Calculated properties

trigonal CdHgZn$_{6}$Te$_{8}$ in #156 by Stillinger-Weber (force field) => lowest q = 0 optical phonon frequency ν$_{opt}$ (minus sign if imaginary) 18.37 cm-1
YPt2Si2 in I4/mmm by PET-OMat-S (machine-learned potential) => lowest q = 0 optical phonon frequency ν$_{opt}$ (minus sign if imaginary) 49.36 cm-1
tetragonal ruthenium tetroxide in #121, under an applied pressure of 1.5 GPa by HSE06+D3 => lowest q = 0 optical phonon frequency ν$_{opt}$ (minus sign if imaginary) 104.9 cm-1
tetragonal Sr$_{2}$SbBr in #123 by PBEsol => lowest q = 0 optical phonon frequency ν$_{opt}$ (minus sign if imaginary) 44.83 cm-1
orthorhombic Ba$_{4}$SeS$_{2}$Te in #47, uniaxial strain ε = +1.5% along [001] by r2SCAN => lowest q = 0 optical phonon frequency ν$_{opt}$ (minus sign if imaginary) 39.00 cm-1, ε$_{∞}$ (isotropic average) 4.723, n$_{∞}$ (orientational average) 2.173
tetragonal ordered Ba$_{0.8}$Ca$_{0.2}$Te in #139, in the Sr$_{4}$CaTe$_{5}$ lattice by r2SCAN => lowest q = 0 optical phonon frequency ν$_{opt}$ (minus sign if imaginary) 24.34 cm-1
rhombohedral GeSbTe$_{3}$ in #160 by LDA => lowest q = 0 optical phonon frequency ν$_{opt}$ (minus sign if imaginary) 49.62 cm-1
orthorhombic WReSSe$_{3}$ in #31 by rVV10 => lowest q = 0 optical phonon frequency ν$_{opt}$ (minus sign if imaginary) 20.85 cm-1